## modified-fluorite RuO₂
r2SCAN results
isochoric molar heat capacity at 50 K: 2.7 J/(mol K)
isochoric molar heat capacity at 100 K: 13.5 J/(mol K)
isochoric molar heat capacity at 200 K: 37.5 J/(mol K)
isochoric molar heat capacity at 298 K: 52.5 J/(mol K)
isochoric molar heat capacity at 600 K: 68.1 J/(mol K)
isochoric molar heat capacity at 1000 K: 72.3 J/(mol K)
measured: RuO2 (P42/mnm): heat capacity 56.52 J/(mol K) (298 K)

## IrRh₂Co (I-4m2, tetragonal)
r2SCAN results
E_above_hull: 28 meV/atom
cohesive energy per atom: 5.68 eV per atom
N(EF): 0.75 per eV per atom
bare linear specific-heat coefficient γb: 7.04 mJ/(mol K²)
crystallographic density Dx: 14.24 g/cm^3
spin-orbit-corrected formation energy per atom: -0.005 eV per atom

## NbTi₅C₂As₂ (Amm2, orthorhombic)
PBEsol+DMFT results
linear specific heat coefficient γ: 11.26 mJ/(mol K²)

## Al₃Ti, slab cut parallel to the (111) plane, thickness of about 11 Å, with substitution of the outermost Al by Co
PBEsol+DMFT results
linear specific heat coefficient γ: 9.408 mJ/(mol K²)

## AlGaCu₂Se₂S₂ (C2, monoclinic)
r2SCAN results
isochoric molar heat capacity at 50 K: 54.4 J/(mol K)
isochoric molar heat capacity at 100 K: 110.4 J/(mol K)
isochoric molar heat capacity at 200 K: 163.2 J/(mol K)
isochoric molar heat capacity at 298 K: 180.8 J/(mol K)
isochoric molar heat capacity at 600 K: 194.4 J/(mol K)
isochoric molar heat capacity at 1000 K: 197.6 J/(mol K)

## Ga₃PdMg₂ (Pmm2, orthorhombic)
r2SCAN results
E_above_hull: 50 meV/atom
cohesive energy per atom: 3.01 eV per atom
N(EF): 0.30 per eV per atom
bare linear specific-heat coefficient γb: 4.26 mJ/(mol K²)
crystallographic density Dx: 5.79 g/cm^3

## VTiO₄ (P-42₁m, tetragonal)
PBEsol+DMFT results
linear specific heat coefficient γ: 45.282 mJ/(mol K²)

## Ga₂Pd₂Sc (Pmmn, orthorhombic)
r2SCAN results
E_above_hull: 87 meV/atom
cohesive energy per atom: 4.31 eV per atom
N(EF): 0.51 per eV per atom
bare linear specific-heat coefficient γb: 6.05 mJ/(mol K²)
crystallographic density Dx: 7.91 g/cm^3